First-principles data

LiY4S5 (I4/m) was studied in r2SCAN, where its worst-axis ρ0λ equals 25.3 ×10⁻¹⁶ Ω m².
Y3Mg7 (C2/m) was studied in r2SCAN, where its worst-axis ρ0λ equals 29.5 ×10⁻¹⁶ Ω m².
Ti4WRu5 (P4/mmm) was studied in r2SCAN, where its worst-axis ρ0λ equals 36.0 ×10⁻¹⁶ Ω m².
Within r2SCAN, La3Pt2AuIn3 (P-62m) is found to have a worst-axis ρ0λ of 48.8 ×10⁻¹⁶ Ω m².
Mn4BiSb3 (Pmm2) was studied in r2SCAN, where its worst-axis ρ0λ equals 18.5 ×10⁻¹⁶ Ω m² and its charge-current spin polarization Pj equals 61 %.
Within r2SCAN, ErOsB4 (Pbam) is found to have a worst-axis ρ0λ of 35.0 ×10⁻¹⁶ Ω m².
Pt7Ga2Sn (I4/mmm) was studied in r2SCAN, where its worst-axis ρ0λ equals 37.7 ×10⁻¹⁶ Ω m².
SrAu2 (I4_1/amd) was studied in r2SCAN, where its worst-axis ρ0λ equals 31.7 ×10⁻¹⁶ Ω m².
Within r2SCAN, WGe2 (Pnma) is found to have a worst-axis ρ0λ of 87.2 ×10⁻¹⁶ Ω m².
Ti5Cu (P-62m) was studied in r2SCAN, where its worst-axis ρ0λ equals 21.6 ×10⁻¹⁶ Ω m² and its charge-current spin polarization Pj equals -36 %.
LaIrPdSi2 (I-4m2) was studied in r2SCAN, where its worst-axis ρ0λ equals 16.8 ×10⁻¹⁶ Ω m².
Within r2SCAN, ScTiN (Pnma) is found to have a worst-axis ρ0λ of 176 ×10⁻¹⁶ Ω m².